First-principles data

Crystal; Space group; Functional; Result
Pd4Ag2Hg; Immm; r2SCAN; "unit cell volume 227.9 Å³; number of atoms in the cell 14"
Cs2AgIrCl6; Fm-3m; r2SCAN; "unit cell volume 1064 Å³; number of atoms in the cell 40"
CrPt6As; P4/mmm; PET-OMat-S (machine-learned potential); unit cell volume (8 atoms) 124.0 Å³
orthorhombic germanium monosulfide; Pnma; rev-vdW-DF2; "unit cell volume 166.6 Å³; number of formula units Z 4; volume per atom 20.82 Å³"
Ba2Sr(BO3)2; C2/m; r2SCAN; "unit cell volume (Z = 2) 323.6 Å³; volume per atom 14.71 Å³"
tricalcium uranate (Ca3UO6); P2_1/c; r2SCAN; unit cell volume (Z = 2) 282.4 Å³
MgAgSn; F-43m; r2SCAN; "unit cell volume 271.8 Å³; number of atoms in the cell 12"
SnCd2Te3; Pmn2_1; PBEsol; unit cell volume (Z = 2) 441.2 Å³